{"compound": "ZrNiCuZn", "space_group": "F-43m", "method": "PET-OMat-S (machine-learned potential)", "volume of the unit cell [Å³]": 233.5, "number of formula units Z": 4}
{"compound": "Y₂Sc₂InN₅", "space_group": "C2/m", "method": "LDA", "conventional cell volume [Å³]": 248.0, "number of formula units Z": 2}
{"compound": "NaRhF₆", "space_group": "R-3", "method": "GGA-PBEsol", "remark": "doubtful: the cell may not be fully relaxed", "cell volume (hexagonal axes, 24 atoms) [Å³]": 353.2}
{"compound": "Cs₆Au₂IBr₃", "space_group": "C2", "method": "r²SCAN", "cell volume [Å³]": 1210, "number of formula units Z": 2}
{"compound": "Li₂Pd₅F₁₂", "space_group": "Immm", "method": "r²SCAN", "unit cell volume [Å³]": 508.4, "number of formula units Z": 2, "volume per atom [Å³]": 13.38}
{"compound": "CsMnP", "space_group": "P4/nmm", "method": "r²SCAN+rVV10", "conventional cell volume [Å³]": 157.9, "number of formula units Z": 2, "volume per atom [Å³]": 26.31}
{"compound": "Mg₂SSe", "space_group": "R3m", "method": "PET-OMAD-S (machine-learned potential)", "cell volume (hexagonal axes) [Å³]": 291.4, "number of atoms in the cell": 12}
{"compound": "MgCd5Se6", "space_group": "C222", "method": "GGA-PBEsol", "unit cell volume [Å³]": 668.9, "number of atoms in the cell": 24}
{"compound": "CaNi", "space_group": "P63/mmc", "method": "r²SCAN+rVV10", "unit cell volume (Z = 4) [Å³]": 194.6}
{"compound": "Sr₂Ag₄AuGa₃", "space_group": "P-4m2", "method": "r²SCAN", "unit cell volume (10 atoms) [Å³]": 222.0, "volume per atom [Å³]": 22.20}
{"compound": "AuFeClBr₃", "space_group": "P1", "method": "GGA-PBEsol", "cell volume (6 atoms) [Å³]": 178.2}
{"compound": "KBeP", "space_group": "P6₃/mmc", "method": "HSE06", "unit cell volume [Å³]": 124.7, "number of atoms in the cell": 6}
{"compound": "CdHgSeTe", "space_group": "P3m1", "method": "PET-OMat-S (machine-learned potential)", "volume of the conventional unit cell [Å³]": 267.9, "number of atoms in the cell": 8}
{"compound": "Zn₂GeSiAs₄", "space_group": "I-4", "method": "r²SCAN", "volume of the conventional unit cell [Å³]": 351.8, "number of formula units Z": 2}
{"compound": "HgSbTe₂", "space_group": "Amm2", "method": "mBEEF", "unit-cell volume [Å³]": 231.6, "number of formula units Z": 2}
{"compound": "ScRu2Si2", "space_group": "I4/mmm", "method": "r²SCAN", "unit cell volume (10 atoms) [Å³]": 156.7}